compound & space group & functional & result \\
\hline
CuBi$_{2}$CsS$_{4}$ & Cmc2$_{1}$ & PBE & unit cell volume (32 atoms) 882.6 Å³ \\
RhRuZrAg & F-43m & rSCAN & unit cell volume (16 atoms) 260.5 Å³ \\
Ru$_{2}$HfSi & Fm-3m & MS-B86bl & unit cell volume 231.3 Å³; number of formula units Z 4 \\
Cd$_{9}$Y$_{2}$Ce & Immm & PET-OMat-S (machine-learned potential) & unit cell volume (Z = 2) 571.4 Å³; volume per atom 23.81 Å³ \\